Simulation summary

r2SCAN meta-GGA gives Ir$_2$B$_3$ in P6$_3$/mmc, no. 194 a real permittivity ε′ at 633 nm of -0.41 and an imaginary relative permittivity (2nk) at 633 nm of 17. r2SCAN meta-GGA predicts that Ce$_2$PO$_2$ in P-3m1, no. 164 has a real permittivity ε′ at 633 nm of 7.4 and an imaginary relative permittivity (2nk) at 633 nm of 9.1. r2SCAN meta-GGA gives NbVNi6 in Pmm2 a real permittivity ε′ at 633 nm of 7.8 and an imaginary relative permittivity (2nk) at 633 nm of 40. r2SCAN meta-GGA gives YRh2Ga3 in Cmcm a real permittivity ε′ at 633 nm of -7.7 and an imaginary relative permittivity (2nk) at 633 nm of 17. r2SCAN meta-GGA gives Pd$_3$Au$_2$In$_2$ in R-3m, no. 166 a real permittivity ε′ at 633 nm of -7.8 and an imaginary relative permittivity (2nk) at 633 nm of 9.3. r2SCAN meta-GGA predicts that Pd$_8$SnBi$_2$ in Immm, no. 71 has a real permittivity ε′ at 633 nm of -7.8 and an imaginary relative permittivity (2nk) at 633 nm of 20. r2SCAN meta-GGA gives Mg3AgAu2 in P-3m1 a real permittivity ε′ at 633 nm of -27 and an imaginary relative permittivity (2nk) at 633 nm of 19. r2SCAN meta-GGA predicts that La$_3$Ta$_2$As$_2$N$_4$ in I4/mmm, no. 139 has a real permittivity ε′ at 633 nm of 14 and an imaginary relative permittivity (2nk) at 633 nm of 13. r2SCAN meta-GGA predicts that Rh$_5$Zn$_2$GeB$_2$ in P4/mbm, no. 127 has a real permittivity ε′ at 633 nm of 4.0 and an imaginary relative permittivity (2nk) at 633 nm of 20. r2SCAN meta-GGA predicts that Sr7Sn3O2 in Cmmm has a real permittivity ε′ at 633 nm of 5.4 and an imaginary relative permittivity (2nk) at 633 nm of 9.6. r2SCAN+rVV10 gives La$_2$YScO in P4/mmm, no. 123 a real permittivity ε′ at 633 nm of -7.5 and an imaginary relative permittivity (2nk) at 633 nm of 17. r2SCAN meta-GGA gives Ti4AuC3 in P63/mmc a real permittivity ε′ at 633 nm of -0.89 and an imaginary relative permittivity (2nk) at 633 nm of 18. r2SCAN meta-GGA predicts that Zn$_5$Ga$_2$ in Ibam, no. 72 has a real permittivity ε′ at 633 nm of -41 and an imaginary relative permittivity (2nk) at 633 nm of 28. r2SCAN meta-GGA predicts that La$_2$Au$_4$InSi$_3$ in P-4m2, no. 115 has a real permittivity ε′ at 633 nm of 5.4 and an imaginary relative permittivity (2nk) at 633 nm of 22. r2SCAN meta-GGA gives Cu$_2$Ag$_5$ in I4/mmm, no. 139 a real permittivity ε′ at 633 nm of -15 and an imaginary relative permittivity (2nk) at 633 nm of 2.9. r2SCAN meta-GGA gives Pd$_2$CuIn$_3$ in P4/mmm, no. 123 a real permittivity ε′ at 633 nm of -10 and an imaginary relative permittivity (2nk) at 633 nm of 16. r2SCAN meta-GGA predicts that YMg$_5$In$_6$ in Immm, no. 71 has a real permittivity ε′ at 633 nm of -17 and an imaginary relative permittivity (2nk) at 633 nm of 21. r2SCAN meta-GGA predicts that praseodymium rhodium germanide (PrRh2Ge2) in I4/mmm, no. 139 has a real permittivity ε′ at 633 nm of -0.20 and an imaginary relative permittivity (2nk) at 633 nm of 15. r2SCAN meta-GGA gives ZrSi2-type LuGe$_2$ a real permittivity ε′ at 633 nm of -6.2 and an imaginary relative permittivity (2nk) at 633 nm of 15. r2SCAN meta-GGA gives Ti$_2$ZnSn in I4/mmm, no. 139 a real permittivity ε′ at 633 nm of 3.0 and an imaginary relative permittivity (2nk) at 633 nm of 18. r2SCAN meta-GGA gives Sr$_2$Pt$_4$Al$_3$Ge in P-4m2, no. 115 a real permittivity ε′ at 633 nm of -9.6 and an imaginary relative permittivity (2nk) at 633 nm of 18. r2SCAN+rVV10 predicts that In$_2$TeCl in Pmmn, no. 59 has a real permittivity ε′ at 633 nm of 9.6 and an imaginary relative permittivity (2nk) at 633 nm of 8.6. r2SCAN meta-GGA gives Sc$_2$BiS in R3m, no. 160 a real permittivity ε′ at 633 nm of 0.94 and an imaginary relative permittivity (2nk) at 633 nm of 18. r2SCAN meta-GGA predicts that Cu2AuAsSe4 in I-42m has a real permittivity ε′ at 633 nm of 11 and an imaginary relative permittivity (2nk) at 633 nm of 8.1. r2SCAN meta-GGA predicts that lanthanum scandium copper germanide (LaScCu2Ge2) in P-3m1, no. 164 has a real permittivity ε′ at 633 nm of 6.4 and an imaginary relative permittivity (2nk) at 633 nm of 15. r2SCAN meta-GGA predicts that ScPdGa$_2$ in Pnma, no. 62 has a real permittivity ε′ at 633 nm of 4.2 and an imaginary relative permittivity (2nk) at 633 nm of 27. r2SCAN meta-GGA gives NiAs-type RhBi a real permittivity ε′ at 633 nm of -6.0 and an imaginary relative permittivity (2nk) at 633 nm of 13. r2SCAN meta-GGA gives SmPd2As2 in I4/mmm a real permittivity ε′ at 633 nm of 0.26 and an imaginary relative permittivity (2nk) at 633 nm of 13. r2SCAN meta-GGA predicts that La$_2$RhZn$_3$ in Pmm2, no. 25 has a real permittivity ε′ at 633 nm of -8.6 and an imaginary relative permittivity (2nk) at 633 nm of 14. r2SCAN meta-GGA gives Ba$_3$Sn$_8$Bi in P3m1, no. 156 a real permittivity ε′ at 633 nm of -9.9 and an imaginary relative permittivity (2nk) at 633 nm of 27. r2SCAN meta-GGA gives Ca$_2$Pt$_2$Cd in Immm, no. 71 a real permittivity ε′ at 633 nm of 0.72 and an imaginary relative permittivity (2nk) at 633 nm of 12. r2SCAN+rVV10 predicts that PtRhTe$_6$ in R-3, no. 148 has a real permittivity ε′ at 633 nm of 0.00 and an imaginary relative permittivity (2nk) at 633 nm of 30.